Calculated properties

r2SCAN run on Li2Si2O5 (C222_1, #20) finished: unit cell volume = 454.7 Å³, number of atoms in the cell = 36
LAK run on LiZnH2 (P4/mmm, #123) finished: cell volume V = 38.99 Å³, number of formula units Z = 1
r2SCAN run on BiGaO3 (Cm, #8) finished: conventional cell volume (Z = 2) = 130.3 Å³
PET-OMat-S (machine-learned potential) run on PbSnSTe (R3m, #160) finished: unit-cell volume (hexagonal axes, 12 atoms) = 359.8 Å³